Calculated properties

We ran AM05 on Ta2MnVPt4 in Cmmm (remark: another spin order may be lower) and found that its net magnetic moment is 2.29 μB per formula unit.

When Te18Cl2 in C2 is calculated with r2SCAN+D4, the net magnetic moment is 0.00 μB per formula unit.

When GdPt in Pnma is calculated with r2SCAN meta-GGA, the net magnetic moment is 7.29 μB per formula unit.

When CrV2CN2 in I4/mmm is calculated with optB88-vdW (remark: not the ground state), the net magnetic moment is 1.21 μB per formula unit.

We ran r2SCAN meta-GGA on SrMgPd in P4/nmm and found that its net magnetic moment is 0.00 μB per formula unit.

When PrPt3Hg5 in Amm2 is calculated with r2SCAN meta-GGA (remark: 4f moments left out), the net magnetic moment is 0.00 μB per formula unit.

When CrAu3 in Pm-3m is calculated with DFT (PBEsol), the net magnetic moment is 4.49 μB per formula unit.

We ran r2SCAN meta-GGA on Co2Mn4O11 in P-1 and found that its net magnetic moment is 0.00 μB per formula unit.

When PdTl2Pb5 in I4/m is calculated with r2SCAN meta-GGA, the net magnetic moment is 0.00 μB per formula unit.

We ran r2SCAN+rVV10 on germanium disulfide in Pca2_1 and found that its net magnetic moment is 0.00 μB per formula unit.

We ran r2SCAN meta-GGA on La2PdCuGe6 in P4mm and found that its net magnetic moment is 0.00 μB per formula unit.

We ran r2SCAN meta-GGA on Dy2CoGa6 in Fm-3m (remark: 4f moments left out) and found that its net magnetic moment is 0.00 μB per formula unit.

When Ti3BeGe4Sb2 in P4/nmm is calculated with r2SCAN meta-GGA, the net magnetic moment is 0.00 μB per formula unit.

When manganese disilicide in P6_422 is calculated with DFT-LDA (remark: another spin order may be lower), the net magnetic moment is 0.94 μB per formula unit.

We ran r2SCAN meta-GGA on CaCu4P2 in P4_2/mnm and found that its net magnetic moment is 0.00 μB per formula unit.

We ran r2SCAN meta-GGA on V3Ni in Pm-3n and found that its net magnetic moment is 0.00 μB per formula unit.